DFT results

cubic NiSe [Fm-3m]
functional: HISS
unit cell volume: 118.6 Å³
number of atoms in the cell: 8

monoclinic Na₂Ni₃(PO₄)₂(OH)₂ [C2/m]
functional: r²SCAN+U
cell volume V: 387.6 Å³
number of formula units Z: 2

cubic AlB₆ [Pm-3m]
functional: DFT (PBE)
volume of the unit cell: 71.40 Å³
number of atoms in the cell: 7

tetragonal SrCu₃O₄ [P4/mmm]
functional: DFT (r2SCAN)
volume of the conventional unit cell (8 atoms): 106.2 Å³
volume per atom: 13.27 Å³

trigonal HfNbSe₂Te₂ [P3m1]
functional: r²SCAN+rVV10
volume of the unit cell: 157.1 Å³
number of atoms in the cell: 6
volume per atom: 26.18 Å³

MgAl2ZrO6 [Imm2]
functional: DFT (PBEsol)
unit cell volume (20 atoms): 190.1 Å³
volume per atom: 9.505 Å³

tetragonal FeAu₃ [I4/mmm]
functional: DFT (PBEsol)
volume of the conventional unit cell: 127.0 Å³
number of formula units Z: 2

trigonal Li₂Ta₂SeS₃ [P3m1]
functional: hybrid DFT (HSE06)
unit-cell volume: 127.9 Å³
number of formula units Z: 1
volume per atom: 15.99 Å³